Rb2Ag2PdCl6 (C2/m) / r²SCAN+rVV10 / energy above hull 30 meV/atom / cohesive energy 3.12 eV/atom / density 4.06 g/cm³
zircon-type ScAsO4 (I41/amd) / r2SCAN / energy above hull 0.0 meV/atom / cohesive energy 5.51 eV/atom / density 4.41 g/cm³
tetragonal ordered Mg0.5Cd0.5GeP2 (I-4) / r2SCAN / energy above hull 0.0 meV/atom / cohesive energy 3.30 eV/atom / density 3.79 g/cm³
triclinic Nd4PdO7 (P-1) / r2SCAN (remark: 4f levels left out) / energy above hull 4 meV/atom / density 7.32 g/cm³
TlGd(CO3)2 (C2/c) / r2SCAN / energy above hull 0.0 meV/atom / cohesive energy 5.90 eV/atom / density 5.77 g/cm³ / formation energy with spin-orbit coupling -2.039 eV/atom
layered perovskite K2MgF4 / r2SCAN / energy above hull 0.0 meV/atom / cohesive energy 4.39 eV/atom / density 2.88 g/cm³ [experiment: density 2.88 g/cm³ (pycnometry)]
orthorhombic Ba2MnTeSe2 (Pnma) / r²SCAN+rVV10 / energy above hull 0.0 meV/atom / cohesive energy 4.48 eV/atom / density 5.32 g/cm³ / formation energy with spin-orbit coupling -1.837 eV/atom
monoclinic TiTa2O6 (C2/m) / r2SCAN / energy above hull 37 meV/atom / cohesive energy 7.21 eV/atom / density 8.13 g/cm³ / cohesive energy with spin-orbit coupling 7.11 eV/atom
trigonal Ra3MgTa2O9 (P-3m1) / r2SCAN / energy above hull 0.0 meV/atom / cohesive energy 6.38 eV/atom / density 9.36 g/cm³ / formation energy with spin-orbit coupling -3.207 eV/atom
triclinic NpCl2F5 (P-1) / r²SCAN+rVV10 / energy above hull 48 meV/atom / cohesive energy 4.20 eV/atom / density 4.44 g/cm³ / formation energy with spin-orbit coupling -2.716 eV/atom
orthorhombic CsAu2SbSe4 (I222) / r²SCAN+rVV10 / energy above hull 60 meV/atom / cohesive energy 3.16 eV/atom / density 6.17 g/cm³ / formation energy with spin-orbit coupling -0.396 eV/atom
Sr2CdCl6 (P21/c) / r²SCAN+rVV10 / energy above hull 16 meV/atom / cohesive energy 3.87 eV/atom / density 3.58 g/cm³
orthorhombic Na2LiCuTe2 (Ibam) / r2SCAN / energy above hull 20 meV/atom / cohesive energy 2.90 eV/atom / density 4.37 g/cm³ / formation energy with spin-orbit coupling -0.869 eV/atom
triclinic K2Mg(SO4)2·2H2O (P-1) / r2SCAN / energy above hull 6 meV/atom / cohesive energy 4.24 eV/atom / density 2.53 g/cm³
monoclinic Na2La2PaSe6 (C2/m) / r²SCAN+rVV10 / energy above hull 63 meV/atom / cohesive energy 4.95 eV/atom / density 5.22 g/cm³ / formation energy with spin-orbit coupling -1.880 eV/atom
C4H4Br2O2 (Pbca) / r²SCAN+rVV10 / energy above hull 279 meV/atom / cohesive energy 4.37 eV/atom / density 2.64 g/cm³
triclinic C14H14BrF3O2 (P-1) / r²SCAN+rVV10 / energy above hull 226 meV/atom / cohesive energy 4.78 eV/atom / density 1.79 g/cm³
orthorhombic Fr3InP2 (Ibam) / r²SCAN+rVV10 / energy above hull 12 meV/atom / density 5.97 g/cm³ / formation energy with spin-orbit coupling -0.473 eV/atom
monoclinic K2AcPu3O12 (C2/m) / r²SCAN+U / energy above hull 71 meV/atom / density 6.63 g/cm³
monoclinic ordered Cs0.5Rb0.5TlCl2 (P2/m) / r²SCAN+rVV10 / energy above hull 40 meV/atom / cohesive energy 3.17 eV/atom / density 4.54 g/cm³ / formation energy with spin-orbit coupling -1.677 eV/atom
trigonal TiTaMoO6 (P-31c) / r²SCAN+U / energy above hull 42 meV/atom / density 6.81 g/cm³ / formation energy with spin-orbit coupling -2.874 eV/atom
tetragonal Ce4Y2O11 (P-4m2) / r2SCAN / energy above hull 63 meV/atom / cohesive energy 6.96 eV/atom / density 6.36 g/cm³
rhombohedral PbMn3(CO3)4 (R32) / r²SCAN+U / energy above hull 16 meV/atom / density 4.42 g/cm³ / formation energy with spin-orbit coupling -1.753 eV/atom
monoclinic Li2CuH3 (C2/c) / r2SCAN / energy above hull 14 meV/atom / cohesive energy 2.64 eV/atom / density 2.55 g/cm³